1. α-FeSi2, uniaxial strain ε = -1% along [001]: LDA lowest optical phonon at the zone centre (negative if imaginary) 234.8 cm⁻¹
2. Ta-Zn-Rh-Al compound TaZnRhAl in F-43m: PBEsol lowest optical phonon at the zone centre (negative if imaginary) 123.5 cm⁻¹
3. SbRh3 in Pm-3m, (001) in-plane biaxial strain of +2.4%, no out-of-plane cell relaxation: LDA lowest optical phonon at the zone centre (negative if imaginary) 101.4 cm⁻¹
4. Ba2TiOS3 in Immm, keeping the Ba2HfOS3 lattice: PBEsol+U lowest optical phonon at the zone centre (negative if imaginary) -441.2 cm⁻¹
5. ScGaAlN3 (scandium gallium aluminum nitride) in I4mm: PET-OMAD-S (machine-learned potential) lowest optical phonon at the zone centre (negative if imaginary) 146.4 cm⁻¹
6. La-Pt-Cu-Ga compound LaPtCuGa in R3m: PBEsol lowest optical phonon at the zone centre (negative if imaginary) 68.07 cm⁻¹, resistivity from phonons at 300 K (in the basal plane) 23.36 μΩ cm, resistivity from phonons at 300 K (along c) 70.47 μΩ cm, electron-phonon coupling constant λ 0.624, electrons' mean free path at 300 K 4.690 nm
7. Sr-Mg-Cu compound SrMgCu2 in R-3m: PBEsol lowest optical phonon at the zone centre (negative if imaginary) 82.80 cm⁻¹, resistivity from phonons at 300 K (in the basal plane) 8.527 μΩ cm, resistivity from phonons at 300 K (along c) 18.43 μΩ cm, electron-phonon coupling constant λ 0.308, electrons' mean free path at 300 K 12.03 nm
8. Tl2TeCl2Br4 in I4/m: r2SCAN lowest optical phonon at the zone centre (negative if imaginary) -26.97 cm⁻¹